Task: estimate the r2SCAN result for IrBa2O6 in Fm-3m.
Answer: rigidity modulus 23.5 GPa, E-modulus 62.9 GPa, Poisson ratio (ν) 0.34, crystallographic density D_x 6.84 g/cm3, bulk modulus (K) 63.9 GPa and universal anisotropy index A^U 0.22

Task: estimate the r2SCAN result for a neutral Vac_Ni center in NiVP in Pnma (nickel-rich environment).
Answer: formation energy before geometry optimization 1.14 eV and Δμ_tot 0.2 Bohr magnetons

Task: estimate the r2SCAN result for TaPaNa2N4 in P2/m.
Answer: 2p orbital population per N atom (occupied states) 4.1 and barycentre of the filled part of the N 2p band referenced to the valence band edge E_v -2.75 eV

Q: What does r2SCAN give for a (100) slab of TaBa2O4 in I4/mmm?
A: The WF is 2.5 eV.

Task: estimate the r2SCAN+U result for Sr3Ti2VO8 in P-3m1.
Answer: mean atoms-in-molecules (AIM) charge on Sr 1.62 e, mean atoms-in-molecules (AIM) charge on Ti 2.19 e, mean atoms-in-molecules (AIM) charge on V 1.60 e and mean atoms-in-molecules (AIM) charge on O -1.36 e

Task: estimate the HSE06 result for H_i–H_i in zircon-type hafnium orthosilicate.
Answer: association energy ((H_i-H_i)^{2+} from H_i^{+} + H_i^{+}, > 0 is attractive) -0.25 eV, association energy ((H_i-H_i)^{0} from H_i^{-} + H_i^{+}, > 0 is attractive) 1.54 eV and association energy ((H_i-H_i)^{2-} from H_i^{-} + H_i^{-}, > 0 is attractive) 0.03 eV

Task: estimate the r2SCAN+rVV10 with HSE06 band edges result for the tetragonal hafnium oxide (001)/Zn3Mo2O9(10-2) heterojunction.
Answer: valence band lineup (HfO2 measured from Zn3Mo2O9) -0.59 eV and conduction band lineup (HfO2 measured from Zn3Mo2O9) 1.31 eV

Q: What does HSE06 give for RhHgAg2F8 in P2/m?
A: The computed band gap is 0.3 eV.

Task: estimate the r2SCAN result for PdAu3In3Sn3 in P3m1.
Answer: bulk modulus K 81 GPa

Task: estimate the r2SCAN+rVV10 result for C6H18MnN4Se3Sn in P-1.
Answer: hull distance 74 meV per atom, cohesive energy (E_coh) 3.97 eV per atom, crystallographic density D_x 2.67 g/cm3 and formation energy per atom including spin-orbit coupling -0.260 eV per atom

Task: estimate the r2SCAN result for Zn2Ir3Sr2 in C2/m.
Answer: net magnetization 0.0 μB/atom

Q: What does r2SCAN give for Sn4ZrO10 in P-1?
A: The atomic volume is 12 Å3/atom.